Crystal, Symmetry, Functional, Result
CaY2Pt2, "P4/mbm, tetragonal", DFT-r2SCAN, DOS at the Fermi level (SOC included) 0.77 per eV per atom; cohesion energy calculated with SO coupling 5.14 eV per atom
Cu6AgSn, P-6m2, DFT-r2SCAN, DOS at the Fermi level (SOC included) 0.28 per eV per atom
Mg2In6Bi, "C2/m, monoclinic", DFT-r2SCAN, DOS at the Fermi level (SOC included) 0.44 per eV per atom
W3Co20B6, "Fm-3m, cubic", DFT-r2SCAN, DOS at the Fermi level (SOC included) 0.78 per eV per atom; cohesion energy calculated with SO coupling 5.37 eV per atom
Pd9BiSb2, "P4/mmm, tetragonal", DFT-r2SCAN, DOS at the Fermi level (SOC included) 0.81 per eV per atom
La4Y3MgTe8, "R-3m, rhombohedral", r2SCAN+rVV10, DOS at the Fermi level (SOC included) 0.63 per eV per atom
LaPdBi2, "P4/nmm, tetragonal", r2SCAN+rVV10, DOS at the Fermi level (SOC included) 0.60 per eV per atom
BaMg2Ir, Cmcm, DFT-r2SCAN, DOS at the Fermi level (SOC included) 0.58 per eV per atom